With r2SCAN with the gap of HSE06, with independent particles, we obtain for rhombohedral Ag1 Bi1 O6 Ti2 [R3] a thin-film extinction coefficient (k) at λ = 633 nm of 0.00 and an optical constant n of the film at a wavelength of 633 nm of 2.45.